KNbTe2 [#11] by r²SCAN+rVV10 → volume of the unit cell (Z = 2) 224.5 Å³, volume per atom 28.06 Å³
Mn2Co3Al [#65] by DFT (r2SCAN) → cell volume V 142.3 Å³, number of formula units Z 2
KPd6Se2 [#123] by DFT (r2SCAN) → unit cell volume 171.3 Å³, number of atoms in the cell 9
MoWSe3Te [#156] by HSE06+D3(BJ) → conventional cell volume 119.1 Å³, number of formula units Z 1, volume per atom 19.84 Å³
LiGaSTe [Cc] by MACE-MPA-0+D3(BJ) (machine-learned potential) → cell volume V (Z = 4) 380.9 Å³
Sc2H2FBr3 [P3m1] by r²SCAN+D3(BJ) → cell volume V (8 atoms) 134.4 Å³, volume per atom 16.80 Å³
LaAg2As2 [I4/mmm] by DFT (r2SCAN) → volume of the unit cell 216.4 Å³, number of atoms in the cell 10
C14H14BrNO2 [#9] by r²SCAN+rVV10 → unit cell volume 1260 Å³, number of atoms in the cell 128